Simulation summary

Calculations on the (110) surface of orthorhombic K(NH3)2NH2 (C222_1, orthorhombic) (H termination above H and NH3) with r²SCAN+rVV10 yield a surface energy of 0.2 J/m².
With DFT-r2SCAN, we obtain for monoclinic LuYO3 (C2, monoclinic) a shear modulus of 70.2 GPa, a Young's modulus of 183 GPa, a Poisson ratio of 0.30, a density of 7.19 g/cm³, a hydrostatic bulk modulus of 156 GPa and a universal anisotropy index of 0.10.
Calculations on monoclinic CrPSeS3 (C2/m, monoclinic) with r²SCAN+rVV10 yield a net moment of 0.0 μB per atom.
Calculations on tetragonal ScNi2Ir (P4/mmm, tetragonal) with DFT-r2SCAN yield a permittivity at 633 nm (ε1) of 6.4 and a permittivity at 633 nm (ε2) of 27.
Calculations on C13H14AgF3N2O5S (P-1) with r²SCAN+rVV10 yield an energy above hull of 297 meV/atom, a cohesive energy of 4.69 eV/atom and a density of 1.99 g/cm³.
Calculations on the point defect Al_Ti in monoclinic Bi2Ti2O7 (C2/m, monoclinic) (under the most favorable growth conditions for the defect) with r²SCAN with HSE06 band edges (remark: further charges may be stable) yield a formation energy with Fermi level at valence band top (charge -1) of 1.84 eV.
With DFT-r2SCAN, we obtain for monoclinic SrAgScS3 (P2_1/m, monoclinic) an isochoric specific heat at 298 K of 0.414 J/(g K).
With DFT-r2SCAN, we obtain for the point defect Te_Si in hexagonal SiO2 (P6_322, hexagonal) (1/12 substitution) a substitution energy of 7.7 eV.
Calculations on Hf(P2S6)2 (I41/a) with DFT-r2SCAN yield a mean phonon frequency (Hf) of 111 cm-1, a mean phonon frequency (P) of 399 cm-1 and a mean phonon frequency (S) of 247 cm-1.
With DFT-HSE06, we obtain for the point defect C_O in a-Hf0.1818Si0.1818N0.1818O0.4545 (average over sites) (remark: this method failed its lab check in oxides; a learned potential made the glass) an effective correlation energy U (charge +1) of 0.18 eV, an effective correlation energy U (charge 0) of 0.05 eV and an effective correlation energy U (charge -1) of 0.37 eV.
Calculations on the point defect V_Zr in monoclinic CsKZrS3 (C2/c, monoclinic) with r²SCAN+rVV10 with HSE06 band edges (remark: further charges may be stable) yield a transition level above valence band (+2/0) of 1.09 eV, a transition level below conduction band (+2/0) of 1.91 eV, a transition level above valence band (0/-2) of 1.97 eV, a transition level below conduction band (0/-2) of 1.03 eV, a transition level above valence band (-2/-4) of 2.85 eV and a transition level below conduction band (-2/-4) of 0.15 eV.
Calculations on monoclinic Bi3FeO7 (P2_1, monoclinic) (at T = 300 K) with r²SCAN+U yield a median free path (heat carriers) of 28 nm, a median speed (heat carriers) of 2.0 km/s and a median lifetime (heat carriers) of 13 ps.
Calculations on monoclinic C15H18BrNO4S (P2_1, monoclinic) with DFT-HSE06 yield a theoretical band gap of 4.8 eV.
Calculations on tetragonal CaCrCuAs2 (I-4m2, tetragonal) with DFT-r2SCAN yield a magnetisation of 0.37 T and a spin polarisation at Fermi level of 97 %.
With DFT-r2SCAN, we obtain for tetragonal Fe5Al4 (I4/mmm, tetragonal) a field gradient Vzz (Al) of -1.06 ×10²¹ V/m², a field gradient's asymmetry (Al) of 0.09, a quadrupole coupling size (Al) of 3.75 MHz and a highest NQR line (Al) of 1.12 MHz.
With DFT-HSE06, we obtain for cubic Gd3InO6 (Ia-3, cubic) a theoretical least direct gap of 3.71 eV.